Simulation summary

C14H8O2 (P21/c)
functional: HSE06 hybrid DFT
computed least direct gap: 2.93 eV
computed band gap with spin-orbit coupling: 2.70 eV

C16H12N6O2 (P21/c)
functional: r2SCAN+rVV10
computed least direct gap: 3.61 eV

Cs3PrN2 (Pbcn), spin polarization neglected
functional: r2SCAN meta-GGA
remark: 4f levels left out
computed least direct gap: 0.22 eV

Ca2CuAlO4 (P4/mmm)
functional: HSE06 hybrid DFT
computed least direct gap: 3.35 eV

MgSnF6 (R-3)
functional: HSE06 hybrid DFT
computed least direct gap: 7.80 eV

Cs2VF4 (I4/mmm)
functional: HSE06 hybrid DFT
computed least direct gap: 3.68 eV

HgFe2Br6Cl2 (P-3)
functional: r2SCAN+U+rVV10
computed least direct gap: 1.84 eV
computed band gap with spin-orbit coupling: 1.77 eV

FrNa5P2 (Immm)
functional: HSE06 hybrid DFT
computed least direct gap: 0.50 eV
computed band gap with spin-orbit coupling: 0.49 eV
computed least direct gap with spin-orbit coupling: 0.49 eV

Ba2PbAs2O6 (R-3m)
functional: HSE06 hybrid DFT
computed least direct gap: 4.00 eV
computed band gap with spin-orbit coupling: 3.48 eV
computed least direct gap with spin-orbit coupling: 3.83 eV

Sr6CaZr(BO3)6 (R-3)
functional: HSE06 hybrid DFT
computed least direct gap: 6.12 eV
computed band gap with spin-orbit coupling: 6.07 eV

LiMgIrH6 (P-43m)
functional: HSE06 hybrid DFT
computed least direct gap: 5.06 eV
computed band gap with spin-orbit coupling: 4.52 eV
computed least direct gap with spin-orbit coupling: 4.88 eV

Sr4SbI5 (C2/m)
functional: r2SCAN+rVV10
computed least direct gap: 1.83 eV
computed band gap with spin-orbit coupling: 1.73 eV